Simulation summary

crystal; space group; functional; remark; result
2-manganese tetraphosphide; -; r2SCAN + SOC; The undoped crystal's own electrons and holes change the coefficient by 10 μV/K or more up to 10¹⁸ per cm³ at 600 K and up to 10²⁰ at 900 K, and the second set's often at heavier doping and lower temperature too. Those values, of which some even have their sign reversed, hang on the gap, and on giving electrons and holes the same relaxation time. r2SCAN usually makes a gap too narrow. HSE06 gives these bands a gap of 1.52 eV; "intrinsic σ/τ at 300 K 1.1e-05 ×10¹⁸ per Ω m s; intrinsic σ/τ at 600 K 0.019 ×10¹⁸ per Ω m s; intrinsic σ/τ at 900 K 0.31 ×10¹⁸ per Ω m s"
As2SeS2; R-3m; HSE06 + SOC; -; "intrinsic σ/τ at 600 K 0.00018 ×10¹⁸ per Ω m s; intrinsic σ/τ at 900 K 0.014 ×10¹⁸ per Ω m s"
Ga3AsTeSe2; Cm; r2SCAN + SOC; The undoped crystal's own electrons and holes change the coefficient by 10 μV/K or more up to 10¹⁸ per cm³ at 600 K and up to 10¹⁹ at 900 K, and the second set's often at heavier doping and lower temperature too. Those values, of which some even have their sign reversed, hang on the gap, and on giving electrons and holes the same relaxation time. r2SCAN usually makes a gap too narrow. HSE06 gives these bands a gap of 0.85 eV; "intrinsic conductivity per relaxation time σ/τ at 300 K along the least conductive axis 0.00019 ×10¹⁸ per Ω m s; intrinsic conductivity per relaxation time σ/τ at 600 K along the least conductive axis 0.031 ×10¹⁸ per Ω m s; intrinsic conductivity per relaxation time σ/τ at 900 K along the least conductive axis 0.20 ×10¹⁸ per Ω m s"
Ba2ZnSbN; P21/m; HSE06 + SOC; -; "intrinsic σ/τ at 600 K 0.0011 ×10¹⁸ per Ω m s; intrinsic σ/τ at 900 K 0.043 ×10¹⁸ per Ω m s"
antimony sulfobromide; Pnma; r2SCAN + SOC; -; "intrinsic a-axis conductivity per unit relaxation time (σ_a/τ) at T = 900 K 3.7e-05 ×10¹⁸ per Ω m s; relaxation-time-normalized electrical conductivity of the undoped crystal parallel to the b axis at 900 K 0.00020 ×10¹⁸ per Ω m s; ratio of c-axis electrical conductivity to relaxation time at 900 K without doping 7.9e-05 ×10¹⁸ per Ω m s"
AgGa2AsSe2; I-4m2; r2SCAN + SOC; The undoped crystal's own electrons and holes change the coefficient by 10 μV/K or more up to 10¹⁹ per cm³ at 600 K and up to 10¹⁹ at 900 K, and the second set's often at heavier doping and lower temperature too. Those values, of which some even have their sign reversed, hang on the gap, and on giving electrons and holes the same relaxation time. r2SCAN usually makes a gap too narrow. HSE06 gives these bands a gap of 0.84 eV; "intrinsic σ/τ at 300 K 0.0014 ×10¹⁸ per Ω m s; intrinsic σ/τ at 600 K 0.12 ×10¹⁸ per Ω m s; intrinsic σ/τ at 900 K 0.69 ×10¹⁸ per Ω m s"
BiSbTe3; P2/m; HSE06 + SOC; -; "intrinsic conductivity per relaxation time σ/τ at 300 K along the least conductive axis 0.11 ×10¹⁸ per Ω m s; intrinsic conductivity per relaxation time σ/τ at 600 K along the least conductive axis 0.88 ×10¹⁸ per Ω m s; intrinsic conductivity per relaxation time σ/τ at 900 K along the least conductive axis 2.1 ×10¹⁸ per Ω m s"
molybdenum disulphide; P63/mmc; HSE06 + SOC; -; intrinsic σ/τ at 900 K 0.00021 ×10¹⁸ per Ω m s
CaIn2As2; R-3m; HSE06 + SOC; -; "intrinsic a-axis conductivity per unit relaxation time (σ_a/τ) at T = 300 K 8e-05 ×10¹⁸ per Ω m s; intrinsic a-axis conductivity per unit relaxation time (σ_a/τ) at T = 600 K 0.017 ×10¹⁸ per Ω m s; intrinsic a-axis conductivity per unit relaxation time (σ_a/τ) at T = 900 K 0.14 ×10¹⁸ per Ω m s; ratio of c-axis electrical conductivity to relaxation time at 600 K without doping 0.050 ×10¹⁸ per Ω m s; ratio of c-axis electrical conductivity to relaxation time at 900 K without doping 0.40 ×10¹⁸ per Ω m s"
MgCd2O3; Cc; r2SCAN + SOC; The undoped crystal's own electrons and holes change the coefficient by 10 μV/K or more up to 10¹⁸ per cm³ at 900 K, and the second set's often at heavier doping and lower temperature too. Those values hang on the gap, and on giving electrons and holes the same relaxation time. r2SCAN usually makes a gap too narrow. HSE06 gives these bands a gap of 2.01 eV; "largest principal value of the undoped σ/τ tensor at 600 K 0.00037 ×10¹⁸ per Ω m s; largest principal value of the undoped σ/τ tensor at 900 K 0.021 ×10¹⁸ per Ω m s; electrical conductivity divided by relaxation time (undoped, second-best conducting axis, 600 K) 0.00035 ×10¹⁸ per Ω m s; electrical conductivity divided by relaxation time (undoped, second-best conducting axis, 900 K) 0.020 ×10¹⁸ per Ω m s; intrinsic conductivity per relaxation time σ/τ at 600 K along the least conductive axis 0.00035 ×10¹⁸ per Ω m s; intrinsic conductivity per relaxation time σ/τ at 900 K along the least conductive axis 0.020 ×10¹⁸ per Ω m s"
ordered Mg0.5Hg0.5S; P3m1; HSE06 + SOC; -; "intrinsic a-axis conductivity per unit relaxation time (σ_a/τ) at T = 900 K 0.00018 ×10¹⁸ per Ω m s; ratio of c-axis electrical conductivity to relaxation time at 900 K without doping 0.00012 ×10¹⁸ per Ω m s"
K2AgSb; Cmcm; HSE06 + SOC; -; "intrinsic a-axis conductivity per unit relaxation time (σ_a/τ) at T = 900 K 0.00016 ×10¹⁸ per Ω m s; relaxation-time-normalized electrical conductivity of the undoped crystal parallel to the b axis at 900 K 0.00016 ×10¹⁸ per Ω m s; ratio of c-axis electrical conductivity to relaxation time at 900 K without doping 0.00061 ×10¹⁸ per Ω m s"
Hf2Pt2GaSb; I-42d; HSE06 + SOC; -; "intrinsic a-axis conductivity per unit relaxation time (σ_a/τ) at T = 600 K 6.6e-05 ×10¹⁸ per Ω m s; intrinsic a-axis conductivity per unit relaxation time (σ_a/τ) at T = 900 K 0.0062 ×10¹⁸ per Ω m s; ratio of c-axis electrical conductivity to relaxation time at 600 K without doping 5.9e-05 ×10¹⁸ per Ω m s; ratio of c-axis electrical conductivity to relaxation time at 900 K without doping 0.0054 ×10¹⁸ per Ω m s"
Ba2Bi2O5; P4/mmm; r2SCAN + SOC; The undoped crystal's own electrons and holes change the coefficient by 10 μV/K or more up to 10²⁰ per cm³ at 300 K, up to 10²⁰ at 600 K and up to 10²⁰ at 900 K, and the second set's often at heavier doping and lower temperature too. Those values, of which some even have their sign reversed, hang on the overlap, and on giving electrons and holes the same relaxation time. r2SCAN can close a real gap. HSE06 gives these bands no gap; "intrinsic a-axis conductivity per unit relaxation time (σ_a/τ) at T = 300 K 44 ×10¹⁸ per Ω m s; intrinsic a-axis conductivity per unit relaxation time (σ_a/τ) at T = 600 K 45 ×10¹⁸ per Ω m s; intrinsic a-axis conductivity per unit relaxation time (σ_a/τ) at T = 900 K 47 ×10¹⁸ per Ω m s; ratio of c-axis electrical conductivity to relaxation time at 300 K without doping 32 ×10¹⁸ per Ω m s; ratio of c-axis electrical conductivity to relaxation time at 600 K without doping 34 ×10¹⁸ per Ω m s; ratio of c-axis electrical conductivity to relaxation time at 900 K without doping 36 ×10¹⁸ per Ω m s"
AuSbO3; C2/m; HSE06 + SOC; -; "intrinsic conductivity per relaxation time σ/τ at 300 K along the least conductive axis 0.00021 ×10¹⁸ per Ω m s; intrinsic conductivity per relaxation time σ/τ at 600 K along the least conductive axis 0.042 ×10¹⁸ per Ω m s; intrinsic conductivity per relaxation time σ/τ at 900 K along the least conductive axis 0.31 ×10¹⁸ per Ω m s"
covellite copper monosulfide; -; HSE06 + SOC; -; "intrinsic a-axis conductivity per unit relaxation time (σ_a/τ) at T = 300 K 400 ×10¹⁸ per Ω m s; intrinsic a-axis conductivity per unit relaxation time (σ_a/τ) at T = 600 K 400 ×10¹⁸ per Ω m s; intrinsic a-axis conductivity per unit relaxation time (σ_a/τ) at T = 900 K 390 ×10¹⁸ per Ω m s; ratio of c-axis electrical conductivity to relaxation time at 300 K without doping 41 ×10¹⁸ per Ω m s; ratio of c-axis electrical conductivity to relaxation time at 600 K without doping 41 ×10¹⁸ per Ω m s; ratio of c-axis electrical conductivity to relaxation time at 900 K without doping 41 ×10¹⁸ per Ω m s"